Simulation summary

compound  space group  theory  remark  bulk over shear modulus  longitudinal sound speed [km/s]  transverse sound speed [km/s]  mean sound speed [km/s]  Debye temperature [K]  minimum lattice thermal conductivity [W/(m K)]
Cu2TiZn3  P4/mmm  r²SCAN  metallic, and in good metals electrons carry most of the heat  2.21  5.16  2.74  3.06  384  1.0
NbS3 (niobium trisulphide)  P21/c  r2SCAN+rVV10  -  1.66  4.54  2.62  2.91  323  0.76
Nb6Ta  I4/mmm  r²SCAN  metallic, and in good metals electrons carry most of the heat  6.49  4.72  1.69  1.92  218  0.65
AuCu4Ga  Pmmn  r²SCAN  metallic, and in good metals electrons carry most of the heat  3.81  4.31  1.90  2.14  271  0.81